Computed values

- Ge3 Pu1 (Pm-3m, no. 221): PBEsol (remark: not the ground state) conventional cell volume 73.44 Å³, number of atoms in the cell 4
- Hf1 N4 Si2 (Pm, no. 6): GFN1-xTB (tight binding) volume of the conventional unit cell (Z = 2) 180.6 Å³
- C2 N3 Nb2 Ti3 (I4/mmm, no. 139): r2SCAN volume of the conventional unit cell 205.4 Å³, number of formula units Z 2, volume per atom 10.27 Å³
- Cd2 O7 V2 (C2/m, no. 12): PBE cell volume V 322.0 Å³, number of formula units Z 2, volume per atom 14.64 Å³
- B2 TiAl: LDA unit cell volume 30.62 Å³, number of atoms in the cell 2
- Mg2 Ti1 Zn1 (P4/mmm, no. 123): WC conventional cell volume 70.32 Å³, number of formula units Z 1
- Cu6 Mn1 O8 (R-3m, no. 166): PBE cell volume (hexagonal axes) 461.3 Å³, number of atoms in the cell 45
- Ag1 Au6 Pd1 (Cmmm, no. 65): HSE12 cell volume V (16 atoms) 274.9 Å³, volume per atom 17.18 Å³